DFT results

K2Ni(CO3)(PO4) [P21/m] was studied in hybrid DFT (HSE06), where its calculated lowest direct bandgap equals 1.49 eV.
Within hybrid DFT (HSE06), Cl6 Cr1 Cs2 K1 [Fm-3m] is found to have a calculated lowest direct bandgap of 4.18 eV, a theoretical density of 3.04 g/cm^3 and a decomposition energy (negative if stable) of -1 meV per atom.
Within hybrid DFT (HSE06), Cs2EuCl4 [I4/mmm] is found to have a calculated lowest direct bandgap of 2.92 eV.
Within hybrid DFT (HSE06), Cl1 Cu1 H3 N1 [I213] is found to have a calculated lowest direct bandgap of 4.50 eV and a calculated energy gap including spin-orbit interaction of 3.65 eV.
In the lab, Ag2 Ge1 Te3 (phase not stated) shows a band gap of 0.25 eV (electrical). Within hybrid DFT (HSE06), Ag2 Ge1 Te3 [Cmc21] is found to have a calculated lowest direct bandgap of 0.72 eV, a calculated energy gap including spin-orbit interaction of 0.44 eV and a calculated min. direct gap (incl. SOC) of 0.45 eV.
Within hybrid DFT (HSE06), NdCuTe2 [P21/c] (remark: 4f levels left out) is found to have a calculated lowest direct bandgap of 1.12 eV and a calculated energy gap including spin-orbit interaction of 0.89 eV.
Within hybrid DFT (HSE06), Ac1 Cs1 O7 W2 [P4/mmm] is found to have a calculated lowest direct bandgap of 1.82 eV.
La2 Pu1 Rb3 S6 [C2/m] was studied in hybrid DFT (HSE06), where its calculated lowest direct bandgap equals 2.87 eV.